Computed values

Q: What does r2SCAN+U give for Sr3La2CoFe4O15 (R-3m) (remark: has imaginary modes; may be too low, without LO-TO splitting)?
A: The highest phonon frequency is 629 cm-1.

Task: estimate the r²SCAN result for Na<sub>3</sub>O<sub>4</sub>Tc (P2/c, #13).
Answer: nearest neighbours (Tc–O) 1.88 Å and nearest neighbours (Na–O) 2.26 Å

Task: estimate the r2SCAN+rVV10 result for MgPdZn<sub>2</sub> (Fm-3m, #225).
Answer: formation energy -0.36 eV/atom

Q: What does GGA-PBEsol give for Au<sub>4</sub>Ba<sub>3</sub>Sn<sub>4</sub> (101) (Immm, #71) (remark: perhaps lowered by a distortion)?
A: The surface energy is 0.65 J/m2.

Task: estimate the r2SCAN+rVV10 result for AuHSe<sub>2</sub> (C2/m, #12).
Answer: interband ε2 (3 eV) 7.4 and interband ε2 (5 eV) 7.4

Q: What does r2SCAN+U give for Ga<sub>3</sub>I<sub>7</sub>U (Cm, #8)?
A: The theoretical band gap is 0.73 eV.

Q: What does r²SCAN give for ZrCrSi (Pnma)?
A: The states at the Fermi level is 0.58 per eV per atom.

Task: estimate the r²SCAN result for BiHg<sub>2</sub>O<sub>6</sub>Sb (R-3, #148).
Answer: median energy of the optical transitions 6.036 eV

Task: estimate the r2SCAN+rVV10 result for ytterbium(II) bromide (Pbca, #61).
Answer: bulk modulus 33 GPa

Task: estimate the r²SCAN result for B<sub>2</sub>Cr<sub>2</sub>Si (Cmmm, #65).
Answer: reflectance (450 nm) 54 %, reflectance (550 nm) 57 %, reflectance (633 nm) 57 % and reflectance (650 nm) 56 %

Q: What does GGA-PBEsol give for Li2SiS3 (Cc)?
A: The electron effective mass is 0.48 m_e.

Q: What does r²SCAN give for tetragonal SrSnO3 (I4/mcm) (-3.6% uniaxial strain along [110])?
A: The median energy of the optical transitions is 9.716 eV, the energy relative to the unstrained cell is 14.02 meV/atom and the uniaxial stress, positive in tension is -9.325 GPa.